Computed values

Task: estimate the r²SCAN result for Ca2GaTaO6 in P21/c.
Answer: size of the Ga NMR quadrupolar coupling C<sub>Q</sub> 2.54 MHz, highest zero-field quadrupole resonance frequency of the Ga nuclei 1.29 MHz, principal EFG component V<sub>zz</sub> at the Ta site -3.08 ×10²¹ V/m², electric field gradient asymmetry η at the tantalum nucleus 0.79, size of the Ta NMR quadrupolar coupling C<sub>Q</sub> 236 MHz and highest zero-field quadrupole resonance frequency of the Ta nuclei 47.1 MHz

Task: estimate the r2SCAN+rVV10 result for SrCeAgSe<sub>2</sub>S in Cmcm.
Answer: cell volume per atom 25.6 Å³ per atom

Q: What does r2SCAN+U and HSE06 give for NaMoP<sub>2</sub>O<sub>7</sub> in P2<sub>1</sub>/c?
A: The frequency of the strongest IR mode is 1082 cm-1, the IR intensity of the most intense mode is 1448 km/mol, the total intensity of the IR-active modes is 8546 km/mol and the largest ω<sub>LO</sub> among the polar modes is 1272 cm-1.

Q: What does G₀W₀@r2SCAN (with r2SCAN's spin-orbit coupling added) give for CsLaZnTe<sub>3</sub> in Cmcm?
A: The calculated lowest direct G₀W₀ quasiparticle gap including SOC is 2.52 eV and the calculated offset of the smallest direct gap above the band gap in G0W0 with SOC is 0.00 eV.

Task: estimate the r²SCAN result for Au<sub>7</sub>Bi<sub>2</sub> in R-3m.
Answer: Fermi-level density of states g(E<sub>F</sub>) in the presence of SOC 0.24 per eV per atom

Q: What does rev-vdW-DF2 give for HgSiS in P3m1?
A: The E<sub>f</sub> is -0.12 eV/atom.

Task: estimate the r²SCAN result for Ca<sub>2</sub>RhIrO<sub>6</sub> in C2/m (remark: metallic, and in good metals electrons carry most of the heat).
Answer: K/G 2.05, longitudinal sound velocity 6.44 km/s, shear-wave speed c<sub>s</sub> 3.50 km/s, mean sound velocity v<sub>m</sub> 3.90 km/s, Debye characteristic temperature 519 K and κ<sub>ph</sub>,min 1.5 W/(m·K)

Task: estimate the r²SCAN result for Y<sub>2</sub>PtTe<sub>2</sub> in R-3m.
Answer: cell volume per atom 32.3 Å³ per atom

Task: estimate the r²SCAN result for the 189Os Mössbauer spectrum of K2Os3NbO12 in C2.
Answer: average isomer shift relative to a ¹⁸⁹Ir source -0.61 mm/s

Task: estimate the HSE result for Na<sub>3</sub>CaMg<sub>3</sub>AlF<sub>14</sub> in R-3m.
Answer: calculated E<sub>g</sub>^dir 9.34 eV and calculated fundamental gap including spin–orbit effects 9.33 eV

Q: What does r²SCAN give for KNa2YSi6O15 in Imma (at 300 K)?
A: The median heat-carrier speed is 3.0 km/s.

Q: What does r²SCAN give for BaIn2O4 in Pnma (at 600 K)?
A: The median speed of heat-carrying phonons along the highest-κ direction is 2.0 km/s and the median heat-carrier lifetime in the most thermally conductive direction is 3.0 ps.

Q: What does r2SCAN+rVV10 give for Cs3Rb2NaCl6 in C2/m?
A: The avg. Bader vol. (Cs) is 39.0 Å3, the avg. Bader vol. (Rb) is 28.4 Å3, the avg. Bader vol. (Na) is 10.6 Å3 and the avg. Bader vol. (Cl) is 39.1 Å3.

Task: estimate the r²SCAN result for Hf<sub>15</sub>SiO<sub>32</sub> in P1.
Answer: E above hull 63 meV atom⁻¹, cohesive energy per atom 7.67 eV/atom, density 9.91 g/cm3, SOC-corrected formation energy -3.690 eV/atom and E<sub>coh</sub> (SOC) 7.56 eV/atom

Q: What does r²SCAN give for CsCl-type AuZn?
A: The gold phonon band centre is 65 cm-1 and the zinc phonon band centre is 130 cm-1.

Task: estimate the r²SCAN result for CaAuIn<sub>2</sub> in Cmcm.
Answer: CIELAB lightness L* 81, a* 0.00, b* coordinate in CIELAB colour space -5 and CIELAB chroma 5

Task: estimate the r2SCAN+rVV10 result for CH4I in Ama2.
Answer: calculated fundamental gap including spin–orbit effects 0.00 eV

Task: estimate the HSE result for AlTaO4 in C2/m.
Answer: calculated E<sub>g</sub>^dir 6.08 eV

Q: What does r2SCAN+rVV10 give for Eu<sub>2</sub>TeI<sub>2</sub> in R-3m?
A: The cell volume per atom is 39.8 Å³ per atom.

Task: estimate the HSE result for F on C's site next to a vacancy of Si in 4H-SiC in P63mc (remark: shallow levels aren't counted).
Answer: most positive stable net charge 2 e and most negative stable charge state -3 e

Task: estimate the r²SCAN result for RbAcPd<sub>6</sub>O<sub>8</sub> in Pm-3.
Answer: reflectance trough wavelength 610 nm and reflectance at the dip minimum 31 %

Task: estimate the r2SCAN+rVV10 with HSE06 band edges result for corundum-type Al<sub>2</sub>O<sub>3</sub>(0001) with a Tl(0001) overlayer.
Answer: Schottky barrier height for electrons 4.89 eV

Q: What does r2SCAN+rVV10 with HSE06 band edges give for a vacant tellurium site in Cd<sub>3</sub>BeTe<sub>4</sub> in I-42m (at the allowed chemical potentials that minimize its formation energy)?
A: The energy of formation for net charge +2 with the electron chemical potential at the VBM is 0.46 eV, the energy of formation for net charge +1 with the electron chemical potential at the VBM is 1.52 eV, the energy of formation for net charge 0 with the electron chemical potential at the VBM is 1.64 eV, the energy of formation for net charge -1 with the electron chemical potential at the VBM is 3.49 eV, the energy of formation for net charge -2 with the electron chemical potential at the VBM is 5.12 eV and the energy of formation for net charge -3 with the electron chemical potential at the VBM is 7.84 eV.

Task: estimate the GGA-PBEsol result for VSnO<sub>4</sub> in Pmn2<sub>1</sub>.
Answer: density 5.335 g/cm3, average nearest-neighbor distance 1.929 Å, unit cell dimension a 3.048 Å, unit cell dimension b 9.690 Å, lattice constant c 4.925 Å and avg. NN distance at the Sn site (6 neighbors) 2.064 Å

Task: estimate the r²SCAN result for Mg<sub>3</sub>Au<sub>4</sub>Zn in P4/mmm.
Answer: number of 5d electrons per gold atom in filled states 9.8, E<sub>F</sub>-referenced center of mass of the occupied Au 5d partial DOS -5.09 eV, number of 3d electrons per zinc atom in filled states 10 and E<sub>F</sub>-referenced center of mass of the occupied Zn 3d partial DOS -7.90 eV

Task: estimate the r2SCAN+rVV10 shifted to the HSE06 gap result for BaSrTiSe<sub>4</sub> in P2<sub>1</sub>/m.
Answer: calculated excess of the optical onset over the energy gap 0.14 eV, direct optical absorption onset E<sub>onset</sub> at 10 μm⁻¹ 3.00 eV, absorption coefficient at 589 nm from direct transitions 0.00 per μm and theoretical maximum power conversion efficiency of a 0.5 μm thick solar cell from direct absorption 8.2 %

Task: estimate the r²SCAN result for YLuGe2O7 in C2 (remark: doubtful: the cells may differ in a second way, such as a distortion that only some of them made, so their differences needn't come from the stated change).
Answer: mean high-frequency relative permittivity 3.319

Task: estimate the r²SCAN result for Zr<sub>6</sub>Ru<sub>5</sub>Pt in Immm.
Answer: avg. Bader vol. (Zr) 13.1 Å3, avg. Bader vol. (Ru) 21.6 Å3 and avg. Bader vol. (Pt) 23.6 Å3

Task: estimate the r²SCAN result for CaLaPuN<sub>3</sub> in P2<sub>1</sub>/m.
Answer: avg. Bader vol. (Ca) 12.9 Å3, avg. Bader vol. (La) 19.5 Å3, avg. Bader vol. (Pu) 17.2 Å3 and avg. Bader vol. (N) 16.2 Å3

Q: What does r2SCAN+rVV10 give for an As(0001) contact to MoTe<sub>2</sub> monolayer?
A: The unrelaxed work of separation W<sub>sep</sub> is 0.274 J m-2, the sheet-to-surface distance is 3.61 Å, the WF of the contact is 4.28 eV and the sheet-induced vacuum level shift is -0.111 eV.

Q: What does HSE give for K<sub>3</sub>La<sub>2</sub>CeO<sub>6</sub> in C2/m?
A: The calculated E<sub>g</sub>^dir is 2.73 eV.

Task: estimate the r²SCAN result for Pd<sub>5</sub>P<sub>2</sub> in C2/c.
Answer: density of states at the Fermi level 0.28 per eV per atom